DFT results

monoclinic HfZr₆In₅ in P2/m / r2SCAN meta-GGA / bare plasma frequency ω_pl: 2.23 eV / rms Fermi velocity ⟨v_F²⟩^(1/2): 2.27 ×10⁵ m/s / bulk resistivity × electron mean free path: 24.0 ×10⁻¹⁶ Ω m² / lowest Drude plasma frequency: 1.99 eV / plasma frequency along the direction where it is highest: 2.51 eV / ρλ along the most favorable axis: 20.8 ×10⁻¹⁶ Ω m²
orthorhombic Ta₅V₅Si₆ in Amm2 / r2SCAN meta-GGA / electronic density of states N(E_F) with SO coupling: 0.54 per eV per atom / atomisation energy per atom including spin-orbit effects: 6.19 eV per atom
tetragonal KAlTe₂ in I4/mcm / r2SCAN, harmonic / frequency of the lowest-lying optic mode at the Brillouin-zone centre (r²SCAN, imaginary taken as negative): 59 cm^-1 / frequency of the top phonon branch at Γ at the r2SCAN level, ignoring LO-TO splitting: 343 cm^-1 / lowest phonon frequency at cell-doubling wave vectors from r2SCAN (negative values denote imaginary modes): 36 cm^-1 / largest imaginary phonon frequency (r2SCAN, given as negative, 0 if none): 0 cm^-1 / highest phonon frequency calculated with r2SCAN: 358 cm^-1 / mean vibrational frequency from the r²SCAN functional: 139 cm^-1
monoclinic C₁₁H₉N₃O₂ in P2₁ / HSE06 hybrid DFT / calculated minimum direct energy gap: 2.47 eV / calculated band gap with SOC: 2.32 eV
monoclinic Sr₂AuZnN in P2₁/m / r2SCAN meta-GGA / cell volume per atom: 23 Å^3/atom
rhombohedral K₃RbBeP₂ in R3m / r2SCAN+D3(BJ)-ATM / ΔH_f: -0.5 eV per atom
triclinic barium nickel diphosphate in P1̄, at 300 K / r2SCAN+U / phonon frequency below which 50% of the heat is carried for a grain size of 100 nm: 60 cm^-1 / phonon frequency below which 90% of the heat is carried for a grain size of 100 nm: 207 cm^-1
orthorhombic Sb₃AsS₆ in Cmc2₁ / r2SCAN meta-GGA / refractive index n_a (E ∥ a): 2.896 / index of refraction for b-polarized light: 2.902 / n_c: 2.847